Calculated properties

r2SCAN+rVV10 predicts that Ru(10$\bar{1}$0) covered by LaOBr(001) (remark: this method missed its lab check) has a zero-frequency relative permittivity of the film in the normal direction of 11.1.
r2SCAN+rVV10 gives Ru(10$\bar{1}$1) covered by cubic C(100) (remark: carriers leaked into the film; this method missed its lab check) a zero-frequency relative permittivity of the film in the normal direction of 5.88.